Calculated properties

We ran r2SCAN+D3(BJ)-ATM on CsCNS (#62) and found that its volume of the conventional unit cell is 417.0 Å³ and its number of atoms in the cell is 16.
We ran PBE on Ti2PbCaO6 (#121) and found that its volume of the conventional unit cell is 240.2 Å³ and its number of atoms in the cell is 20.
When AlScY2O6 (#187) is calculated with MACE-MPA-0 (machine-learned potential), the volume of the conventional unit cell (10 atoms) is 129.8 Å³.
When Sn3Pb3S3TeSe2 (#8) is calculated with r2SCAN+rVV10, the volume of the conventional unit cell (Z = 2) is 660.7 Å³.
We ran MACE-MPA-0 (machine-learned potential) on InAu2Sb (P-1) and found that its volume of the conventional unit cell is 364.4 Å³ and its number of atoms in the cell is 16.
We ran HSE06 on MoRbCsO4 (#62) and found that its volume of the conventional unit cell (Z = 4) is 627.5 Å³.
We ran r²SCAN on Hf5In (Cmmm) and found that its volume of the conventional unit cell (12 atoms) is 262.4 Å³ and its volume per atom is 21.87 Å³.
When malanite (Pt2CuS4) is calculated with r²SCAN, the volume of the conventional unit cell is 989.0 Å³ and the number of atoms in the cell is 56.
When SnNi6Sr2 (#12) is calculated with PBEsol, the volume of the conventional unit cell (18 atoms) is 293.0 Å³.
When Co2Zr2TaN5 (Cm) is calculated with r²SCAN, the volume of the conventional unit cell is 221.2 Å³, the number of atoms in the cell is 20 and the volume per atom is 11.06 Å³.
When W5Na3 (#155) is calculated with PBE, the volume of the conventional unit cell (hexagonal axes, 24 atoms) is 450.5 Å³.
We ran r2SCAN+rVV10 on NiTi8 (#139) and found that its volume of the conventional unit cell is 288.4 Å³ and its number of atoms in the cell is 18.
When CuNi3Sc2 (#194) is calculated with r²SCAN, the volume of the conventional unit cell (Z = 2) is 164.4 Å³.
When GaIr4Sc5 (#123) is calculated with r²SCAN, the volume of the conventional unit cell is 169.7 Å³, the number of atoms in the cell is 10 and the volume per atom is 16.97 Å³.
When Y2O4 (#12) is calculated with r2SCAN+rVV10, the volume of the conventional unit cell is 163.7 Å³ and the number of formula units Z is 2.
We ran PBE+D3(BJ) on InGaSe2 (R3m) and found that its volume of the conventional unit cell (hexagonal axes) is 320.8 Å³, its number of atoms in the cell is 12 and its volume per atom is 26.74 Å³.
When β-AuMn is calculated with MACE-MPA-0 (machine-learned potential), the volume of the conventional unit cell (Z = 1) is 33.29 Å³ and the volume per atom is 16.64 Å³.
When Eu2Cu3Si5 (Ibam) is calculated with PBE+U, the volume of the conventional unit cell is 690.4 Å³ and the number of atoms in the cell is 40.
We ran HSE06 on PbNb8 (#139) and found that its volume of the conventional unit cell is 333.9 Å³, its number of formula units Z is 2 and its volume per atom is 18.55 Å³.
When SnEr2S5 (#44) is calculated with r²SCAN, the volume of the conventional unit cell (Z = 2) is 411.4 Å³ and the volume per atom is 25.71 Å³.
We ran r2SCAN+rVV10 on W2TeSeS2 (#38) and found that its volume of the conventional unit cell is 1508 Å³, its number of formula units Z is 12 and its volume per atom is 20.94 Å³.
When Ti3Ir3Ge2Si (P3) is calculated with r²SCAN, the volume of the conventional unit cell (Z = 1) is 135.3 Å³ and the volume per atom is 15.03 Å³.
We ran PBEsol on AlLaSe2 (#8) and found that its volume of the conventional unit cell is 382.9 Å³, its number of formula units Z is 4 and its volume per atom is 23.93 Å³.
When MoTa2SnSe3S3 (#173) is calculated with HSEsol, the volume of the conventional unit cell is 427.2 Å³ and the number of formula units Z is 2.